r²SCAN gives Zn3Ag2F8 in C2/m a ⟨q_Bader⟩(Ag) of 0.79 e, a ⟨q_Bader⟩(Zn) of 1.50 e and a ⟨q_Bader⟩(F) of -0.76 e.
r2SCAN+U predicts that Ni3Fe2SbP6O24 in R3 has a ⟨q_Bader⟩(Ni) of 1.50 e, a ⟨q_Bader⟩(Fe) of 2.04 e, a ⟨q_Bader⟩(Sb) of 3.23 e, a ⟨q_Bader⟩(P) of 3.89 e and a ⟨q_Bader⟩(O) of -1.46 e.